We ran DFT-r2SCAN on PuRhH4 (Cmcm) and found that its magnetic moment is 5.48 μB/formula unit.

We ran r2SCAN+U on MnB2S4O16 (P2_1/c) and found that its magnetic moment is 0.00 μB/formula unit.

When V3CoAl2B (Fd-3m) is calculated with DFT-PBE, the magnetic moment is 0.00 μB/formula unit.

When PtNi5 (P2/m) is calculated with WC (remark: another spin order may be lower), the magnetic moment is 3.50 μB/formula unit.

When Nb5N4 (P1) is calculated with DFT-r2SCAN, the magnetic moment is 0.00 μB/formula unit.

We ran DFT-PBE on AcPo (Fm-3m) and found that its magnetic moment is 0.00 μB/formula unit.

When Ho4AsS3 (Pm-3m) is calculated with DFT-r2SCAN (remark: 4f moments left out), the magnetic moment is 0.00 μB/formula unit.

We ran AM05+U on La3FeAl2O9 (Cmmm) (remark: another spin order may be lower) and found that its magnetic moment is 5.00 μB/formula unit.